DFT results

We ran DFT (r2SCAN) on Ca3Ga2Hf2O12Si [I4_1/acd, tetragonal] and found that its unit cell volume (Z = 8) is 1970 Å³ and its volume per atom is 12.31 Å³. We ran mBEEF on Al4NiRh [P4/mmm, tetragonal] and found that its unit cell volume is 93.29 Å³ and its number of formula units Z is 1. We ran r²SCAN+U+rVV10 on Bi2FeO6Pd [Pm, monoclinic] and found that its unit cell volume is 526.4 Å³ and its number of formula units Z is 4. When KO6ScSn2 [Amm2, orthorhombic] is calculated with DFT (r2SCAN), the unit cell volume is 265.6 Å³, the number of formula units Z is 2 and the volume per atom is 13.28 Å³. When Ni8Sn7Si(BO3)16 [R-3] is calculated with r²SCAN+U, the unit cell volume (hexagonal axes, 240 atoms) is 2232 Å³. When Cl8Fe2Pu [C2/m, monoclinic] is calculated with r²SCAN+U+rVV10, the unit cell volume is 591.6 Å³ and the number of formula units Z is 2. We ran DFT (PBE) on Al2Li12Si3 [R-3m, rhombohedral] and found that its unit cell volume (hexagonal axes, Z = 3) is 765.5 Å³. We ran DFT (r2SCAN) on Ag3CaCs4F12 [Im-3m, cubic] and found that its unit cell volume is 707.6 Å³, its number of atoms in the cell is 40 and its volume per atom is 17.69 Å³.